Calculated properties

DFT-r2SCAN gives K4PbF6 (R-3c) a shear elastic modulus of 7.7 GPa, a Young's modulus of elasticity of 20.9 GPa, a Poisson's ratio ν of 0.37, a crystal density of 3.74 g/cm3, a bulk modulus under hydrostatic loading of 25.3 GPa and a universal anisotropy factor AU of 5.5.
r2SCAN+rVV10 predicts that C6H5NO7PbS (P-1) has a shear elastic modulus of 9.8 GPa, a Young's modulus of elasticity of 25.9 GPa, a Poisson's ratio ν of 0.32, a crystal density of 3.24 g/cm3, a bulk modulus under hydrostatic loading of 21.8 GPa and a universal anisotropy factor AU of 1.7.
r2SCAN+rVV10 predicts that Ba2O3Pt (Immm) has a shear elastic modulus of 51 GPa and a Young's modulus of elasticity of 133 GPa.
DFT-r2SCAN predicts that Ge4Ni4Sr3 (Immm) has a shear elastic modulus of 37.7 GPa, a Young's modulus of elasticity of 97.8 GPa, a Poisson's ratio ν of 0.30, a crystal density of 6.02 g/cm3, a bulk modulus under hydrostatic loading of 79.0 GPa and a universal anisotropy factor AU of 0.11.
DFT-r2SCAN predicts that Bi2S2Te (R-3m) has a shear elastic modulus of 14 GPa and a Young's modulus of elasticity of 35 GPa.
DFT-r2SCAN gives BeCN2 (Pc) a shear elastic modulus of 137 GPa and a Young's modulus of elasticity of 335 GPa.
DFT-r2SCAN predicts that AuBLa2Pd6 (C2/m) has a shear elastic modulus of 27.4 GPa, a Young's modulus of elasticity of 75.6 GPa, a Poisson's ratio ν of 0.38, a crystal density of 9.81 g/cm3, a bulk modulus under hydrostatic loading of 99.4 GPa and a universal anisotropy factor AU of 4.6.
r2SCAN+U gives O6ScV2 (Cm) a shear elastic modulus of 32.6 GPa, a Young's modulus of elasticity of 79.4 GPa, a Poisson's ratio ν of 0.22, a crystal density of 3.35 g/cm3, a bulk modulus under hydrostatic loading of 30.3 GPa and a universal anisotropy factor AU of 5.2.
DFT-r2SCAN predicts that Pt4Th3 (R-3) has a shear elastic modulus of 28.2 GPa, a Young's modulus of elasticity of 79.1 GPa, a Poisson's ratio ν of 0.40, a crystal density of 15.4 g/cm3, a bulk modulus under hydrostatic loading of 135 GPa and a universal anisotropy factor AU of 0.35.
DFT-r2SCAN predicts that Mg4Pt7Ge6 (Im-3m) has a shear elastic modulus of 65.7 GPa, a Young's modulus of elasticity of 171 GPa, a Poisson's ratio ν of 0.30, a crystal density of 11.4 g/cm3, a bulk modulus under hydrostatic loading of 145 GPa and a universal anisotropy factor AU of 0.00.
DFT-r2SCAN predicts that HfZn3Zr4 (P4/mmm) has a shear elastic modulus of 47.1 GPa, a Young's modulus of elasticity of 124 GPa, a Poisson's ratio ν of 0.31, a crystal density of 7.84 g/cm3, a bulk modulus under hydrostatic loading of 110 GPa and a universal anisotropy factor AU of 1.9.
r2SCAN+D4 gives NS3Tb3 (Pnma) a shear elastic modulus of 39 GPa and a Young's modulus of elasticity of 99 GPa.